DFT results

HfWRe [Imma] by r²SCAN -> total magnetic moment 0.00 μB per formula unit